DFT results

SnS$_2$O$_6$F$_2$ in P2$_1$/c by r2SCAN+rVV10 => energy above the convex hull 47 meV/atom, cohesive energy (E$_{coh}$) 4.20 eV/atom, ρ 3.38 g/cc, formation energy per atom including spin-orbit coupling -1.610 eV/atom
AlSiSe in R$\bar{3}$m by r2SCAN+rVV10 => energy above the convex hull 0.0 meV/atom, cohesive energy (E$_{coh}$) 4.33 eV/atom, ρ 3.17 g/cc
RaNb$_2$O$_6$ in P2$_1$/c by r2SCAN => energy above the convex hull 0.0 meV/atom, cohesive energy (E$_{coh}$) 6.57 eV/atom, ρ 6.52 g/cc, formation energy per atom including spin-orbit coupling -3.084 eV/atom
In4(P2S6)3 in P21/c by r2SCAN+rVV10 => energy above the convex hull 0.0 meV/atom, cohesive energy (E$_{coh}$) 3.61 eV/atom, ρ 3.23 g/cc; vs experimental value: density = 3.24 g/cm³ (low-temperature monoclinic, single crystal)
La$_2$Si$_4$CN$_6$ in Pnma by r2SCAN => energy above the convex hull 0.0 meV/atom, cohesive energy (E$_{coh}$) 6.20 eV/atom, ρ 5.00 g/cc
C18H42B20 in P-1 by r2SCAN+rVV10 => energy above the convex hull 125 meV/atom, cohesive energy (E$_{coh}$) 4.62 eV/atom, ρ 1.11 g/cc
V$_6$O$_{11}$F in Pm by r2SCAN+U => energy above the convex hull 14 meV/atom, ρ 4.61 g/cc
KNa(BH4)2 in R-3m by r2SCAN => energy above the convex hull 1 meV/atom, cohesive energy (E$_{coh}$) 3.17 eV/atom, ρ 1.24 g/cc